Calculated properties

* Zr3Pt2Si4 (C2/m): DFT-LDA cell volume V 290.3 Å³, number of formula units Z 2, volume per atom 16.13 Å³
* Nb6RhIn (Pm-3): r2SCAN meta-GGA cell volume V (8 atoms) 142.4 Å³
* LiTlO₂ (I4₁/amd): r2SCAN+rVV10 cell volume V 188.0 Å³, number of atoms in the cell 16, volume per atom 11.75 Å³
* InGaSbAs (P3m1): optB88-vdW cell volume V (12 atoms) 365.4 Å³
* NaSbTeSe (P2/m): DFT-LDA cell volume V (8 atoms) 217.8 Å³
* Na₂Co₄Zn₂O₇ (P4₂nm): PBE+U cell volume V 387.0 Å³, number of formula units Z 2
* CaTa₄O₁₁ (P6₃22): B3LYP cell volume V 420.2 Å³, number of atoms in the cell 32
* Sc₂BiO₄Br (P4/mmm): MACE-MPA-0 (machine-learned potential) cell volume V (Z = 1) 148.9 Å³, volume per atom 18.61 Å³
* BaAl2O4 (Ama2): r2SCAN meta-GGA cell volume V (Z = 4) 415.6 Å³
* CuZnInSb₂ (Pmmm): PET-OMat-S (machine-learned potential) cell volume V 118.1 Å³, number of formula units Z 1
* PON (R32): r2SCAN meta-GGA cell volume V (hexagonal axes) 381.2 Å³, number of atoms in the cell 27, volume per atom 14.12 Å³
* fluorite CaF₂: AM05 cell volume V (12 atoms) 162.4 Å³, volume per atom 13.54 Å³